| formula | space group | functional | remark | result |
|---|---|---|---|---|
| VBO4 | I-4 | DFT (r2SCAN) | signs depend on the cell's orientation | linear electro-optic coefficient r13 3.52 pm/V; linear electro-optic coefficient r51 2.94 pm/V; linear electro-optic coefficient r63 -1.47 pm/V; linear electro-optic coefficient r41 -1.14 pm/V |
| Cd3ZnTe4 | I-42m | r2SCAN and r2SCAN+rVV10 | signs depend on the cell's orientation | linear electro-optic coefficient r41 5.10 pm/V; linear electro-optic coefficient r63 5.06 pm/V |